Within PET-MAD-S 1.6 (machine-learned potential), In2 N1 P1 [P4/mmm, tetragonal] is found to have a unit cell volume (Z = 1) of 67.29 Å³.